Computed values

half-Heusler MgNiBi (F-43m) was studied in DFT-r2SCAN, where its conventional cell volume equals 238.1 Å³ and its number of atoms in the cell equals 12.